Computed values

We ran PET-OMAD-S (machine-learned potential) on In6NP2As3 (space group P3m1) (-2% (0001) biaxial strain) (remark: without LO-TO splitting) and found that its top zone-centre optical mode is 502 cm^-1.
We ran PET-OMAD-S (machine-learned potential) on LiZrCu4 (space group F-43m) (remark: without LO-TO splitting) and found that its top zone-centre optical mode is 356 cm^-1.
We ran r2SCAN on TlAlPAs (space group R3m) (remark: without LO-TO splitting) and found that its top zone-centre optical mode is 431 cm^-1.
We ran r2SCAN on InSnSb (space group P63mc) (under uniaxial strain of +1.2% in the [0001] direction) (remark: without LO-TO splitting) and found that its top zone-centre optical mode is 136 cm^-1.
When PtSSe (space group C2/m) (under biaxial strain of +2.4% in the (100) plane, other dimensions fixed) is calculated with rev-vdW-DF2 (remark: without LO-TO splitting), the top zone-centre optical mode is 316 cm^-1.
When TiNbMo (space group Imma) is calculated with SevenNet-0 (machine-learned potential) (remark: without LO-TO splitting), the top zone-centre optical mode is 226 cm^-1.
When Eu3ScPt4 (space group P4/mmm) is calculated with r2SCAN (remark: without LO-TO splitting), the top zone-centre optical mode is 225 cm^-1.
We ran HISS+SOC on ScCuS2 (space group P3m1) (remark: without LO-TO splitting) and found that its top zone-centre optical mode is 381 cm^-1.
When Ag2ZnGeSe2Te2 (space group C2) is calculated with PBEsol (remark: without LO-TO splitting), the top zone-centre optical mode is 244 cm^-1.
We ran HSEsol on TiPt4Al3 (space group I4/mmm) (remark: without LO-TO splitting) and found that its top zone-centre optical mode is 400 cm^-1.
When O1-cobalt dioxide is calculated with r2SCAN+U+rVV10 (remark: without LO-TO splitting), the top zone-centre optical mode is 602 cm^-1.
We ran r2SCAN+rVV10 on Ba3P2Se8 (space group P-3m1) (remark: has imaginary modes; without LO-TO splitting) and found that its top zone-centre optical mode is 475 cm^-1.
When manganese bismuth telluride (Bi2MnTe4) (space group R-3m) is calculated with r2SCAN+rVV10 (remark: without LO-TO splitting), the top zone-centre optical mode is 157 cm^-1.
When wurtzite cadmium selenide (space group P63mc) is calculated with revTPSS (remark: without LO-TO splitting), the top zone-centre optical mode is 178 cm^-1.
We ran r2SCAN on Na3Eu(CO3)3 (space group Ama2) (remark: without LO-TO splitting) and found that its top zone-centre optical mode is 1553 cm^-1.
When ZrPdAg (space group I4mm) is calculated with PET-OMAD-S (machine-learned potential) (remark: without LO-TO splitting), the top zone-centre optical mode is 197 cm^-1.
We ran PET-OMAD-S (machine-learned potential) on PbHgSTe (space group Pmm2) (in the unit cell of CdHgSTe) (remark: without LO-TO splitting) and found that its top zone-centre optical mode is 294 cm^-1.
We ran r2SCAN on copper(II) selenate (CuSeO4) (space group P-1) (remark: without LO-TO splitting) and found that its top zone-centre optical mode is 889 cm^-1.
When Ag4MgF6 (space group P4/mnc) is calculated with r2SCAN (remark: has imaginary modes; without LO-TO splitting), the top zone-centre optical mode is 504 cm^-1.
We ran SevenNet-l3i5 (machine-learned potential) on Mg6NiGa2 (space group P-62m) (remark: without LO-TO splitting) and found that its top zone-centre optical mode is 234 cm^-1.
When BaErB2O6 (space group R-3) is calculated with SevenNet-0 (machine-learned potential) (remark: without LO-TO splitting), the top zone-centre optical mode is 1065 cm^-1.
When Ti3Ta2C4 (space group C2/m) is calculated with PBEsol (remark: without LO-TO splitting), the top zone-centre optical mode is 722 cm^-1.
When CsK2I3 (space group P-3m1) (in the unit cell of RbK2I3) is calculated with PBEsol (remark: without LO-TO splitting), the top zone-centre optical mode is 131 cm^-1.
We ran r2SCAN on calcium pyrovanadate (Ca2V2O7) (space group C2/m) (remark: without LO-TO splitting) and found that its top zone-centre optical mode is 935 cm^-1.
When Ti3Ir (space group Fm-3m) is calculated with PET-OMAD-S (machine-learned potential) (remark: without LO-TO splitting), the top zone-centre optical mode is 234 cm^-1.
We ran r2SCAN on NaGdTiO4 (space group Pbcm) (remark: has imaginary modes; without LO-TO splitting) and found that its top zone-centre optical mode is 909 cm^-1.
When CsICl6 (space group R-3m) is calculated with r2SCAN (remark: without LO-TO splitting), the top zone-centre optical mode is 284 cm^-1.
When InGaSbP (space group P4/nmm) is calculated with r2SCAN (remark: without LO-TO splitting), the top zone-centre optical mode is 264 cm^-1.
We ran r2SCAN on TbCr4Al8 (space group I4/mmm) (remark: without LO-TO splitting) and found that its top zone-centre optical mode is 392 cm^-1.
When LaSnF7 (space group P21/c) is calculated with r2SCAN (remark: without LO-TO splitting), the top zone-centre optical mode is 632 cm^-1.
We ran HSE06+D3 on Ga2TeSe (space group P-6m2) (+2.4% uniaxial strain along [11-20], other dimensions held) (remark: without LO-TO splitting) and found that its top zone-centre optical mode is 296 cm^-1.
We ran r2SCAN+rVV10 on Na6MnTe4 (space group P63mc) (remark: without LO-TO splitting) and found that its top zone-centre optical mode is 212 cm^-1.